[r²SCAN+rVV10] Ba₂ScPd₃Sb₄ (P4̄m2, no. 115): unscreened plasma energy of free electrons = 2.81 eV, least unscreened plasma energy over polarisations = 1.26 eV, lowest plasmon = 12.19 eV, sunlight absorbed by an opaque piece = 54 %, daylight through a 10 nm film = 36 %, width of hyperbolic range = 0.00 eV
[r²SCAN+U] Ca₂CrO₄ (Pna2₁, no. 33): energy above hull = 28 meV/atom, density = 3.65 g/cm³
[r²SCAN+rVV10] Tl3PbI5 (P212121): calculated least direct gap = 2.87 eV, calculated band gap with spin-orbit coupling = 2.17 eV
[r²SCAN with HSE06 band edges] post-perovskite magnesium metagermanate, substitutional Cr impurity at the Mg site (Cr(Mg)) (remark: further charges may be stable): zero phonon line (electron capture at charge +2) = 3.75 eV, relaxation energy (electron capture at charge +2) = 1.70 eV, mean phonon energy (electron capture at charge +2) = 54 meV, lower bound on the Huang Rhys factor (electron capture at charge +2) = 31.8, classical barrier to nonradiative capture (electron capture at charge +2) = 0.62 eV, emission peak if radiative (electron capture at charge +2) = 2.05 eV
[r2SCAN] ordered ScPtIn₁.₅Ga₀.₅ (Cm, no. 8) (remark: metallic, and in good metals electrons carry most of the heat): bulk over shear modulus = 2.74, longitudinal sound speed = 4.18 km/s, transverse sound speed = 2.07 km/s, mean sound speed = 2.33 km/s, Debye temperature = 256 K, minimum lattice thermal conductivity = 0.64 W/(m K)
[r2SCAN] La₂Co₃NiP₄(101) (P4̄m2, no. 115), top layer CoP, then Co: work function = 4.8 eV
[r²SCAN+rVV10] CsK₂AgS₂ (Pnnm, no. 58): field gradient Vzz (Cs) = 5.35 ×10²¹ V/m², field gradient's asymmetry (Cs) = 0.08, quadrupole coupling size (Cs) = 0.444 MHz, highest NQR line (Cs) = 0.095 MHz, field gradient Vzz (K) = -1.04 ×10²¹ V/m², field gradient's asymmetry (K) = 0.47
[GAM] wurtzite-stannite copper zinc tin sulfide, substitutional Ta impurity at the Sn site (Ta(Sn)), 1 out of 4 (remark: doubtful: it includes the strain energy of another functional's geometry): substitution energy = 0.4 eV
[r2SCAN] CuInSeS (Cc, no. 9): quadrupole coupling size (S) = 10.0 MHz, highest NQR line (S) = 5.46 MHz
[r²SCAN+U] SrNi₂(PO₄)₂·2H₂O(201̄) (C2/m, no. 12), top layer a half layer of SrNi₂, then 2 O: outer atoms move out from slab middle (Sr) = -0.53 Å
[r²SCAN+rVV10 and r²SCAN] NiGeSe3 (C2/m): electron Frohlich coupling = 0.147, electron polaron binding = 4.0 meV, electron polaron mass = 0.53 m_e, hole Frohlich coupling = 0.203, hole polaron binding = 5.8 meV, hole polaron mass = 1.2 m_e
[HSE06] FeCrV₂O₈ (C2/m, no. 12): calculated band gap = 3.0 eV